GFN1-xTB (tight binding) gives Pt<sub>7</sub>W (space group I4/mmm) a G<sub>VRH</sub> of 17.48 GPa, an isotropic Young's modulus in the Voigt–Reuss–Hill (VRH) scheme of 50.85 GPa, a single-crystal elastic constant C11 of 216.8 GPa, a single-crystal elastic constant C12 of 180.5 GPa, a single-crystal elastic constant C13 of 164.8 GPa and a single-crystal elastic constant C33 of 226.8 GPa. r2SCAN+rVV10 gives NbNiOs (space group P6<sub>3</sub>/mmc) a crystal density of 13.70 g/cm³, a ΔE vs. competing phases of -67 meV atom⁻¹, a cohesive energy E<sub>c</sub> of 7.06 eV/atom and a DOS at E<sub>F</sub> of 0.40 per eV per atom. r2SCAN+SOC gives conduction electrons in AgAlCaF<sub>6</sub> (space group P-31c) a maximum PF/τ at 300 K of 3.2 ×10¹⁰ W/(m K² s) and a maximum PF/τ at 600 K of 9.3 ×10¹⁰ W/(m K² s). r2SCAN gives gallium antimonate (space group I4<sub>1</sub>md) (at a temperature of 600 K) a κ<sub>L</sub> of 11 W m⁻¹ K⁻¹, a κ<sub>L</sub> (isotopically pure) of 11 W m⁻¹ K⁻¹, a κ<sub>lat</sub> (grain size 100 nm) of 8.0 W m⁻¹ K⁻¹, a lattice thermal diffusivity α<sub>L</sub> of 3.2 mm²/s, a constant-volume volumetric heat capacity ρc_v of 3.50 MJ/(m³ K) and an anharmonic phonon line width in % of frequency (heat-capacity-weighted average) of 2.5. r2SCAN gives the CsGe<sub>2</sub>K<sub>2</sub>LiSi<sub>2</sub> (1 1 1) surface (space group Cmcm) a γ<sub>surf</sub> of 0.29 J/m². r2SCAN+rVV10 and r2SCAN gives AsGePSi (space group P3m1) a wavenumber of the most intense infrared band of 453 cm^-1, an integrated molar absorption coefficient of the strongest IR band of 442 km/mol, a total IR intensity of 556 km/mol and a largest ω<sub>LO</sub> among the polar modes of 473 cm^-1. r2SCAN gives CaGeRu (space group P4/nmm) a cell volume per atom of 20.6 Å³ per atom. r2SCAN+rVV10 with HSE06 band edges predicts that Hf on the La site (HfLa) in LaPS<sub>4</sub> (space group I4<sub>1</sub>/acd) (Wyckoff position 8a at (0, 0.25, 0.38), chemical potentials most favourable to the defect) (remark: further charges may be stable) has an E<sub>f</sub>(q = +1, E<sub>F</sub> = E<sub>VBM</sub>) of -0.62 eV, an E<sub>f</sub>(q = 0, E<sub>F</sub> = E<sub>VBM</sub>) of 2.01 eV and an E<sub>f</sub>(q = -1, E<sub>F</sub> = E<sub>VBM</sub>) of 4.47 eV. HSE06 gives Ge<sub>2</sub>Ir (space group Fm-3m) a frequency of the lowest Γ-point optical mode (negative values denote imaginary frequencies) of 169.3 cm^-1. r2SCAN gives Co<sub>2</sub>Ge<sub>2</sub>La (space group I4/mmm) a product of resistivity and electron mean free path along the least favourable axis of 19.6 ×10⁻¹⁶ Ω m². HSE06 gives conduction electrons in AgPbTb (space group P6<sub>3</sub>mc) a maximum PF/τ at 300 K of 1.6 ×10¹⁰ W/(m K² s), a maximum PF/τ at 600 K of 6.3 ×10¹⁰ W/(m K² s) and a maximum PF/τ at 900 K of 12 ×10¹⁰ W/(m K² s). HSE06 gives MnPSe3 (space group R-3) (remark: in its own antiferromagnetic order) a magnetic moment per atom of 0.00 Bohr magnetons per atom. r2SCAN predicts that YCuMg5 (space group P4/mmm) has a density of states N(E) averaged over approximately E<sub>F</sub> ± 0.2 eV of 0.568 states/eV per atom. optPBE-vdW predicts that Ni<sub>2</sub>O<sub>7</sub>PbSn<sub>2</sub> (space group I4/mmm) (remark: not the ground state) has a density of states N(E) averaged over approximately E<sub>F</sub> ± 0.4 eV of 0.108 states/eV per atom, a spin polarization P close to the Fermi level of 0.59 % and a largest single-site spin moment (m<sub>max</sub>) of 1.547 μ_B. r2SCAN gives AlTiTaN4 (space group Pmc21) a cell volume per atom of 9.7 Å³ per atom. r2SCAN+rVV10 with HSE06 band edges gives a Ge-on-Sb antisite defect (GeSb) in GST-124 (space group R3m) (on the 3a site, fractional coordinates 0, 0, 0.24) (remark: Its formation energy is below zero at every Fermi level, so either the crystal takes up this defect in bulk, or a competing phase that would limit it isn't listed) a (-/0) acceptor level above the valence band of 0.00 eV and a (-/0) acceptor level below the conduction band of 0.40 eV. r2SCAN predicts that the As<sub>3</sub>La<sub>2</sub>LiRh<sub>4</sub> (0 0 1) surface (space group P-4m2) has a γ<sub>surf</sub> of 1.15 J/m². r2SCAN predicts that Mg2TaPd3Sb3 (space group Cc) has an electron occupation of the 5d subshell per tantalum atom of 3.9, a band center ε_5d − E<sub>VBM</sub> of occupied Ta states of -2.93 eV, an electron occupation of the 4d subshell per palladium atom of 9.3, a band center ε_4d − E<sub>VBM</sub> of occupied Pd states of -4.35 eV, an electron occupation of the 5s subshell per antimony atom of 1.6 and a band center ε_5s − E<sub>VBM</sub> of occupied Sb states of -10.20 eV. r2SCAN+rVV10 gives Cl<sub>5</sub>KLiSc (space group C2/c) a principal component of the electric field gradient at the potassium site of 2.11 ×10²¹ V/m², an EFG asymmetry parameter η at the K site of 0.59, a modulus of the potassium nuclear quadrupole coupling e²Qq/h of 3.08 MHz, a frequency of the uppermost K NQR line of 1.62 MHz, a principal component of the electric field gradient at the lithium site of 0.038 ×10²¹ V/m² and an EFG asymmetry parameter η at the Li site of 0.55. r2SCAN+rVV10 with HSE06 band edges predicts that tetragonal Cu<sub>2</sub>HgSiTe<sub>4</sub> (001) with a hexagonal WN (10-10) overlayer (remark: this method failed a lab check: a barrier's change between two metals on one substrate) has a Schottky barrier Φ<sub>n</sub> of 0.595 eV and a Schottky barrier Φ<sub>p</sub> of 0.0981 eV. vdW-DF-cx predicts that Al<sub>2</sub>AuY (space group Cmcm) (remark: doubtful: it includes the strain energy of another functional's geometry) has a ΔH<sub>f</sub> of -0.71 eV/atom. r2SCAN+rVV10 with HSE06 band edges predicts that hexagonal MnTe (10-10) with a cubic TiN (100) overlayer (remark: this method failed a lab check: a barrier's change between two metals on one substrate) has a Schottky barrier Φ<sub>n</sub> of 0.23 eV and a Schottky barrier Φ<sub>p</sub> of 0.84 eV. r2SCAN predicts that Al<sub>2</sub>Cr<sub>2</sub>FeMn (space group P4mm) has an electron occupation of the 3d subshell per chromium atom of 5.1, a mean energy of the filled chromium 3d states measured from the Fermi level of -2.28 eV, an electron occupation of the 3d subshell per manganese atom of 5.6, a mean energy of the filled manganese 3d states measured from the Fermi level of -3.07 eV, an electron occupation of the 3d subshell per iron atom of 6.9 and a mean energy of the filled iron 3d states measured from the Fermi level of -2.28 eV. r2SCAN gives BaFeO<sub>6</sub>Te (space group C2) a magnetic moment per atom of 0.00 Bohr magnetons per atom.